compound	symmetry	case	functional	remark	result
SrTiH4	R-3m	-	r2SCAN meta-GGA	-	unit-cell edge length a 3.517 Å; length of lattice vector c 17.97 Å; density ρ 3.611 g/cm3; average nearest-neighbor distance 2.012 Å; minimum first-shell distance around H 1.866 Å; maximum distance from H to its first-shell neighbors 2.562 Å
CdGaPS	R3m	P vacancy	DD-RSH-CAM	further charges may be stable	ε(−1/−2) − E<sub>v</sub> 2.23 eV; E<sub>c</sub> − ε(−1/−2) 0.14 eV